- BeCd2Zn2Te5 (R3m): HISS cell volume V (hexagonal axes, 30 atoms) 890.2 Å³
- Pb3Si3Ge2 (Pmm2): DFT-HSE06 unit-cell volume 221.2 Å³, number of formula units Z 1
- Ti3NbTa2C3 (P3m1): DFT-r2SCAN conventional cell volume 121.2 Å³, number of formula units Z 1
- Sn2Ag2Sr (I4/mmm): SevenNet-0 (machine-learned potential) (remark: doubtful: it relaxed to a cell whose proportions differ from the given one's by over 8%) unit-cell volume 267.9 Å³, number of formula units Z 2, volume per atom 26.79 Å³
- ZnAuRb (P-3m1): DFT (LDA) unit cell volume 349.3 Å³, number of formula units Z 4, volume per atom 29.11 Å³
- TiZr3S8 (P-43m): DFT-HSE06 unit-cell volume 238.7 Å³, number of formula units Z 1
- ZnNi3La3 (Cmcm): DFT-PBE volume of the conventional unit cell (Z = 4) 595.3 Å³
- HfPtS4 (P2/m): rev-vdW-DF2 volume of the conventional unit cell (6 atoms) 120.4 Å³
- GeMo2O6 (P42/mnm): DFT-r2SCAN unit cell volume 188.6 Å³, number of atoms in the cell 18, volume per atom 10.48 Å³
- Cu3Ir5Sc8Ba2 (P4/nmm): DFT-r2SCAN unit-cell volume 789.1 Å³, number of formula units Z 2, volume per atom 21.92 Å³
- RhNiMg2 (Fm-3m): DFT-r2SCAN cell volume V 226.9 Å³, number of formula units Z 4
- Re2Ti2SSe7 (P3m1): rev-vdW-DF2 cell volume V 249.8 Å³, number of formula units Z 1
- BiBa3O6 (P21/c): r2SCAN+rVV10 volume of the conventional unit cell (20 atoms) 362.6 Å³
- MoO3 (molybdenum(VI) oxide) (P21): DFT-r2SCAN cell volume 858.9 Å³, number of atoms in the cell 64, volume per atom 13.42 Å³
- Au2SbSe3 (P-1): r2SCAN+rVV10 cell volume V (12 atoms) 339.8 Å³
- AlCd2NaS4 (I-42m): DFT-HSE06 cell volume V 387.2 Å³, number of formula units Z 2, volume per atom 24.20 Å³
- Nb4B2SnTe (P-6m2): SOGGA conventional cell volume 128.2 Å³, number of atoms in the cell 8
- SnOS (P4/nmm): DFT (LDA) unit cell volume (Z = 2) 91.62 Å³
- Ru3AgNi2Pt2 (I4mm): SevenNet-0 (machine-learned potential) unit-cell volume (16 atoms) 225.9 Å³
- SrCu2SiTe4 (I222): DFT (LDA) cell volume (Z = 2) 422.6 Å³
- BiSbSeTe2 (Cm): PET-OMAD-S+D3(BJ) (machine-learned potential) unit cell volume (10 atoms) 288.9 Å³
- AuInGe2O6 (R3): DFT-r2SCAN conventional cell volume (hexagonal axes, Z = 3) 321.0 Å³
- LaSc2NC2 (P-3m1): MACE-MPA-0 (machine-learned potential) conventional cell volume 85.99 Å³, number of formula units Z 1
- ZnCuCa2 (Amm2): DFT-r2SCAN cell volume V 199.8 Å³, number of atoms in the cell 8, volume per atom 24.98 Å³
- Cu3Sr2Ge (R-3m): DFT-r2SCAN volume of the conventional unit cell (hexagonal axes, 18 atoms) 355.5 Å³
- InCu2Mn6 (Immm): DFT-PBEsol (remark: not the ground state; doubtful) unit cell volume 209.8 Å³, number of formula units Z 2
- SnS (tin monosulfide) (P213): r2SCAN+rVV10 unit cell volume (Z = 4) 212.4 Å³
- NbScC2 (R-3m): DFT-r2SCAN cell volume V (hexagonal axes, Z = 3) 141.2 Å³
- ordered Li0.8Na0.2F (I4/mmm): DFT-PBEsol unit cell volume 182.8 Å³, number of atoms in the cell 20, volume per atom 9.139 Å³
- Ca2GeO4 (calcium orthogermanate) (Pbca): DFT-r2SCAN unit cell volume 326.2 Å³, number of formula units Z 4
- B6AsSb5 (Cm): MACE-MPA-0 (machine-learned potential) unit cell volume (Z = 2) 427.3 Å³
- AlInPAs (Pmm2): GFN1-xTB (tight binding) cell volume V 291.8 Å³, number of formula units Z 3